r²SCAN shifted to the HSE06 gap run on SrSmCuSe2S [Cmcm, orthorhombic] (remark: 4f levels left out) finished: calculated onset above band gap = 0.71 eV, onset of direct absorption at 10 per μm = 3.48 eV, direct absorption at 589 nm = 0.00 per μm, efficiency of an ideal solar cell 0.5 μm thick by direct absorption = 9.2 %
r²SCAN+U shifted to the HSE06 gap run on Mn3Cr2Sb(PO4)6 [P1, triclinic] finished: calculated onset above band gap = 0.00 eV, onset of direct absorption at 10 per μm = 1.18 eV, direct absorption at 589 nm = 1.7 per μm, efficiency of an ideal solar cell 0.5 μm thick by direct absorption = 29.4 %
r²SCAN shifted to the HSE06 gap run on copper tantalum vanadium selenide (Cu6TaVSe8) [P-4m2, tetragonal] finished: calculated onset above band gap = 0.45 eV, onset of direct absorption at 10 per μm = 2.45 eV, direct absorption at 589 nm = 0.13 per μm, efficiency of an ideal solar cell 0.5 μm thick by direct absorption = 13.9 %
r²SCAN+rVV10 shifted to the HSE06 gap run on 2H-molybdenum ditelluride [P6_3/mmc, hexagonal] finished: calculated onset above band gap = 0.22 eV, onset of direct absorption at 10 per μm = 1.59 eV, direct absorption at 589 nm = 29 per μm, efficiency of an ideal solar cell 0.5 μm thick by direct absorption = 26.5 %
r²SCAN+rVV10 shifted to the HSE06 gap run on potassium bismuth tin bromide (KBiSn2Br8) [P2/m, monoclinic] finished: calculated onset above band gap = 0.32 eV, onset of direct absorption at 10 per μm = 2.92 eV, direct absorption at 589 nm = 0.00 per μm, efficiency of an ideal solar cell 0.5 μm thick by direct absorption = 9.4 %
r²SCAN+rVV10 shifted to the HSE06 gap run on K2CuBr4 [P4/mmm] finished: calculated onset above band gap = 0.06 eV, onset of direct absorption at 10 per μm = 2.25 eV, direct absorption at 589 nm = 0.00 per μm, efficiency of an ideal solar cell 0.5 μm thick by direct absorption = 14.2 %
r²SCAN+rVV10 shifted to the HSE06 gap run on copper magnesium tin telluride (Cu2MgSnTe4) [I-4, tetragonal] finished: calculated onset above band gap = 0.10 eV, onset of direct absorption at 10 per μm = 1.43 eV, direct absorption at 589 nm = 24 per μm, efficiency of an ideal solar cell 0.5 μm thick by direct absorption = 21.2 %
r²SCAN+U shifted to the HSE06 gap run on iron titanium oxide (Fe13Ti7O30) [P1, triclinic] finished: calculated onset above band gap = 0.40 eV, onset of direct absorption at 10 per μm = 2.81 eV, direct absorption at 589 nm = 1.9 per μm, efficiency of an ideal solar cell 0.5 μm thick by direct absorption = 21.5 %
r²SCAN+rVV10 shifted to the HSE06 gap run on calcium hafnium selenide (Ca2HfSe4) [Pbam, orthorhombic] finished: calculated onset above band gap = 0.43 eV, onset of direct absorption at 10 per μm = 3.22 eV, direct absorption at 589 nm = 0.24 per μm, efficiency of an ideal solar cell 0.5 μm thick by direct absorption = 15.3 %
r²SCAN+rVV10 shifted to the HSE06 gap run on ordered Cs1.5Rb0.5Te [P-4m2, tetragonal] finished: calculated onset above band gap = 0.49 eV, onset of direct absorption at 10 per μm = 3.47 eV, direct absorption at 589 nm = 0.00 per μm, efficiency of an ideal solar cell 0.5 μm thick by direct absorption = 3.4 %
r²SCAN shifted to the HSE06 gap run on CsCO2N4 [P-1] finished: calculated onset above band gap = 0.02 eV, onset of direct absorption at 10 per μm = 3.33 eV, direct absorption at 589 nm = 0.00 per μm, efficiency of an ideal solar cell 0.5 μm thick by direct absorption = 7.9 %
r²SCAN+rVV10 shifted to the HSE06 gap run on strontium yttrium silver selenide (SrYAgSe3) [P2_1/m, monoclinic] finished: calculated onset above band gap = 0.63 eV, onset of direct absorption at 10 per μm = 3.31 eV, direct absorption at 589 nm = 0.20 per μm, efficiency of an ideal solar cell 0.5 μm thick by direct absorption = 12.5 %
r²SCAN+rVV10 shifted to the HSE06 gap run on lithium thallium iodide (LiTlI4) [I-4, tetragonal] finished: calculated onset above band gap = 0.10 eV, onset of direct absorption at 10 per μm = 2.42 eV, direct absorption at 589 nm = 0.00 per μm, efficiency of an ideal solar cell 0.5 μm thick by direct absorption = 18.3 %
r²SCAN+rVV10 shifted to the HSE06 gap run on potassium actinium plutonium selenide (K2AcPuSe4) [P2/m, monoclinic] finished: calculated onset above band gap = 0.56 eV, onset of direct absorption at 10 per μm = 3.78 eV, direct absorption at 589 nm = 0.00 per μm, efficiency of an ideal solar cell 0.5 μm thick by direct absorption = 7.4 %
r²SCAN shifted to the HSE06 gap run on La2NpN4 [Pbam] finished: calculated onset above band gap = 0.67 eV, onset of direct absorption at 10 per μm = 2.93 eV, direct absorption at 589 nm = 0.00 per μm, efficiency of an ideal solar cell 0.5 μm thick by direct absorption = 9.1 %
r²SCAN shifted to the HSE06 gap run on indium monosulfide (InS) [Pnnm, orthorhombic] finished: calculated onset above band gap = 0.34 eV, onset of direct absorption at 10 per μm = 2.77 eV, direct absorption at 589 nm = 0.00 per μm, efficiency of an ideal solar cell 0.5 μm thick by direct absorption = 9.6 %